First-principles data

Q: What does MACE-MPA-0 (machine-learned potential) give for TeO3 [Pnna]?
A: The unit cell volume is 219.2 Å³ and the number of atoms in the cell is 16.

Q: What does PBEsol give for fcc aluminum?
A: The unit cell volume is 65.13 Å³ and the number of atoms in the cell is 4.

Task: estimate the r2SCAN result for CrHfN2 [#141].
Answer: unit cell volume 169.1 Å³ and number of atoms in the cell 16

Task: estimate the PBEsol result for MnRuIn2Sn2 [#90].
Answer: unit cell volume (12 atoms) 232.9 Å³

Q: What does PET-MAD-S 1.6 (machine-learned potential) give for Li4SO [P4/mmm]?
A: The unit cell volume (Z = 1) is 68.65 Å³ and the volume per atom is 11.44 Å³.

Task: estimate the HSE06 result for CaMg2Sb2 [#164].
Answer: unit cell volume 142.4 Å³ and number of atoms in the cell 5

Task: estimate the HSE06 result for TiGaB [P-6m2].
Answer: unit cell volume 36.21 Å³ and number of formula units Z 1

Q: What does r2SCAN+rVV10 give for PtCu2P2 [#140]?
A: The unit cell volume is 291.8 Å³ and the number of atoms in the cell is 20.

Task: estimate the r2SCAN+rVV10 result for Na2MgSnSe4 [#5].
Answer: unit cell volume 414.6 Å³ and number of atoms in the cell 16

Q: What does Stillinger-Weber (force field) give for Cd2Hg4Se5S [#1]?
A: The unit cell volume is 329.6 Å³ and the number of atoms in the cell is 12.

Task: estimate the r2SCAN+rVV10 result for Hg2ZnIn6P5S4 [#119].
Answer: unit cell volume 907.6 Å³ and number of formula units Z 2

Task: estimate the GFN1-xTB (tight binding) result for Bi4STe5 [#8].
Answer: unit cell volume 576.2 Å³ and number of formula units Z 2